| compound | space group | case | functional | independent-particle refractive index n(λ → ∞) from the HSE06 band structure | HSE06 independent-particle birefringence in the long-wavelength limit |
|---|---|---|---|---|---|
| ScVO4 | P2/c, no. 13 | wavelength: 193 | HSE06 with independent particles, at long wavelengths | 2.33 | 0.202 |